## O₉PbSi₄ (space group No. 5)
DFT-PBEsol results
conventional cell volume: 311.7 Å³
number of formula units Z: 2

## sodium silver uranium sulfide Na₂Ag₂US₄ (space group No. 12)
DFT-r2SCAN results
conventional cell volume (18 atoms): 403.0 Å³

## gallium carbide Ga₂C (space group No. 194)
DFT-HSE06 results
conventional cell volume: 82.01 Å³
number of formula units Z: 2

## Re₂Se₅TeV (space group No. 8)
r2SCAN+D3(BJ) results
conventional cell volume: 380.4 Å³
number of atoms in the cell: 18